DFT results

Crystal & Symmetry & Functional & Result \\
\hline
NaUVO$_6$ & No. 14 & r²SCAN & energy above the convex hull 0.0 meV atom⁻¹; cohesion energy 5.99 eV/atom; crystallographic density D$_x$ 5.21 g/cm^3; DFT+SOC formation energy -2.866 eV/atom \\
Sr$_3$Fe$_2$CmO$_8$ & No. 38 & r2SCAN+U & energy above the convex hull 18 meV atom⁻¹; crystallographic density D$_x$ 6.73 g/cm^3; total magnetic moment 0.00 μB per formula unit; DFT+SOC formation energy -2.656 eV/atom \\
BiMo$_2$O$_7$(O$_3$) & No. 11 & r2SCAN+rVV10 & energy above the convex hull 133 meV atom⁻¹; cohesion energy 4.79 eV/atom; crystallographic density D$_x$ 5.10 g/cm^3; DFT+SOC formation energy -1.433 eV/atom \\
RaPoI & No. 71 & r2SCAN+rVV10 & energy above the convex hull 42 meV atom⁻¹; cohesion energy 3.44 eV/atom; crystallographic density D$_x$ 6.53 g/cm^3; DFT+SOC formation energy -1.538 eV/atom \\
C$_3$H$_3$N$_3$O$_2$ & No. 14 & r2SCAN+rVV10 & energy above the convex hull 448 meV atom⁻¹; cohesion energy 4.69 eV/atom; crystallographic density D$_x$ 1.81 g/cm^3 \\
Cr$_2$Si$_2$O$_7$ & No. 12 & r2SCAN+U & energy above the convex hull 86 meV atom⁻¹; crystallographic density D$_x$ 3.92 g/cm^3 \\
Cs$_4$H$_4$Te$_2$O$_{10}$·10H$_2$O & No. 2 & r²SCAN & energy above the convex hull 0.0 meV atom⁻¹; cohesion energy 3.61 eV/atom; crystallographic density D$_x$ 3.32 g/cm^3; DFT+SOC formation energy -1.206 eV/atom \\
Ti2Pt2GaBi & I-42d & r²SCAN & energy above the convex hull 0.0 meV atom⁻¹; cohesion energy 5.10 eV/atom; crystallographic density D$_x$ 10.89 g/cm^3; DFT+SOC formation energy -0.761 eV/atom \\
C$_{24}$H$_{26}$Co & No. 2 & r2SCAN+rVV10 & energy above the convex hull 123 meV atom⁻¹; cohesion energy 4.96 eV/atom; crystallographic density D$_x$ 1.35 g/cm^3 \\
TlBiTeSe & R3m & r2SCAN+rVV10 & energy above the convex hull 4 meV atom⁻¹; cohesion energy 2.95 eV/atom; crystallographic density D$_x$ 8.02 g/cm^3; DFT+SOC formation energy -0.330 eV/atom \\
TeAt$_3$ & No. 12 & r2SCAN+rVV10 & energy above the convex hull 0.0 meV atom⁻¹; crystallographic density D$_x$ 6.78 g/cm^3; DFT+SOC formation energy -0.012 eV/atom \\
K$_2$P$_2$S$_6$ & No. 71 & r2SCAN+rVV10 & energy above the convex hull 0.0 meV atom⁻¹; cohesion energy 3.54 eV/atom; crystallographic density D$_x$ 2.19 g/cm^3 \\